We ran r²SCAN on CeNbO4I in C2/m and found that its unit-cell volume (28 atoms) is 546.0 Å³. We ran r²SCAN on Mg2Ag2Sn in P4/mbm, No. 127 and found that its cell volume V is 199.7 Å³ and its number of atoms in the cell is 10. We ran r2SCAN+rVV10 on Ba2Ta2O7 in Immm, No. 71 and found that its cell volume is 647.7 Å³ and its number of atoms in the cell is 44. When SnSi3C2Ge2 in Pmm2, No. 25 is calculated with GGA-PBEsol, the unit cell volume is 130.3 Å³ and the number of formula units Z is 1.